## Sr2ZnTeS5 (Cmc21)
r2SCAN meta-GGA results
index of refraction for a-polarized light: 3.181
n (E ∥ b): 2.616
n (E ∥ c): 2.638

## Ag2CuVTe4 (P-42m)
r2SCAN meta-GGA results
ordinary refractive index: 2.946
n (E ∥ c): 3.137

## LiClO4·3H2O (P63mc)
r2SCAN meta-GGA results
ordinary refractive index: 1.522
n (E ∥ c): 1.474
measured: refractive index = 1.4832 (hexagonal, single crystal, at 589 nm, in the basal plane, 298 K), refractive index = 1.448 (hexagonal, single crystal, at 589 nm, along c)

## BaCaMgBi2 (Cmc21)
r2SCAN and r2SCAN+rVV10 results
index of refraction for a-polarized light: 3.283
n (E ∥ b): 3.282
n (E ∥ c): 3.268

## SbPS (P1)
r2SCAN and r2SCAN+rVV10 results
n for E ∥ (θ = 63° from z, φ = 64° from x): 2.901
n for E ∥ (θ = 55° from z, φ = 175° from x): 3.101
n for E ∥ (θ = 47° from z, φ = −55° from x): 3.256

## MgZnS2 (P3m1)
r2SCAN meta-GGA results
ordinary refractive index: 2.137
n (E ∥ c): 2.121

## Ca3Ga3SbSi2O14 (P321)
r2SCAN meta-GGA results
ordinary refractive index: 1.762
n (E ∥ c): 1.790

## Lu15ScO24 (C2)
r2SCAN meta-GGA results
n for E ∥ (θ = 20° from z, φ = 0° from x): 1.974
n (E ∥ b): 1.975
n for E ∥ (θ = 70° from z, φ = 180° from x): 1.977

## ordered Mg0.5Cd0.5S (Cm)
r2SCAN meta-GGA results
n for E ∥ (θ = 67° from z, φ = 0° from x): 2.120
n for E ∥ (θ = 23° from z, φ = 180° from x): 2.124
n (E ∥ b): 2.130

## BaCu2SiSeS3 (P1)
r2SCAN meta-GGA results
n for E ∥ (θ = 5° from z, φ = 149° from x): 2.207
n for E ∥ (θ = 86° from z, φ = −1° from x): 2.478
n for E ∥ (θ = 87° from z, φ = −91° from x): 2.514

## CuAlTeS (Cc)
r2SCAN meta-GGA results
n (E ∥ b): 2.738

## BaAg2GeSeS3 (P1)
r2SCAN and r2SCAN+rVV10 results
n for E ∥ (θ = 86° from z, φ = −135° from x): 2.388
n for E ∥ (θ = 53° from z, φ = 132° from x): 2.533
n for E ∥ (θ = 37° from z, φ = −40° from x): 2.600